Calculated properties

r²SCAN predicts that orthorhombic Al3 P3 S3 Tl2 (Pmm2, orthorhombic) has an average electron effective mass of 0.24 mₑ.

r2SCAN+rVV10 gives trigonal Hf1 O8 Se2 (P-3m1, trigonal) a first-neighbor distance r(Se–O) of 1.59 Å and a first-neighbor distance r(Hf–O) of 2.04 Å.